First-principles data

orthorhombic Sc3CoC4 (space group Immm, #71) by r²SCAN -> cell volume 176.8 Å³, number of formula units Z 2
triclinic FeNb2O7 (space group P-1, #2) by r2SCAN+U+rVV10 -> cell volume V 936.0 Å³, number of formula units Z 8
trigonal Sc2C (discandium carbide) (space group P-3m1, #164) by GGA-PBEsol -> unit cell volume (3 atoms) 52.77 Å³, volume per atom 17.59 Å³
monoclinic Li2TiO3 (lithium metatitanate) (space group C2/m, #12) by HSE -> volume of the conventional unit cell (Z = 4) 210.2 Å³
1T-lithium titanium disulfide by LDA+U -> volume of the conventional unit cell (Z = 1) 60.80 Å³
tetragonal CuHg2AlTe4 (space group I-42m, #121) by r2SCAN+rVV10 -> volume of the conventional unit cell 490.1 Å³, number of atoms in the cell 16
tetragonal RhCo5 (space group P4/mmm, #123) by GGA-PBEsol -> unit cell volume (Z = 1) 66.38 Å³, volume per atom 11.06 Å³
tetragonal AgBa2F6 (space group I4/mmm, #139) by r²SCAN -> unit cell volume 291.8 Å³, number of atoms in the cell 18
Cs2BeCo2Te4 (space group P42/nnm) by r2SCAN+rVV10 -> cell volume 568.8 Å³, number of formula units Z 2
rhombohedral WBSe3 (space group R3m, #160) by HSE06+D3 -> volume of the unit cell (hexagonal axes) 526.5 Å³, number of atoms in the cell 30, volume per atom 17.55 Å³
tetragonal PTO (space group P4mm, #99) by DFT-LDA -> volume of the unit cell (Z = 1) 60.61 Å³, volume per atom 12.12 Å³
monoclinic Rb2K3NpS6 (space group C2/m, #12) by r2SCAN+rVV10 -> cell volume V 718.8 Å³, number of formula units Z 2, volume per atom 29.95 Å³
RhCu3 (space group Cmmm) by GGA-PBEsol -> unit-cell volume (Z = 2) 96.33 Å³
tetragonal GeNbSe (space group P4/nmm, #129) by r2SCAN+rVV10 -> unit cell volume 115.4 Å³, number of atoms in the cell 6
orthorhombic Co2NiSi6 (space group Cmmm, #65) by PET-OMat-S (machine-learned potential) -> volume of the unit cell 463.3 Å³, number of formula units Z 4
triclinic La2CuSiN4 (space group P1, #1) by r²SCAN -> cell volume (80 atoms) 1203 Å³, volume per atom 15.04 Å³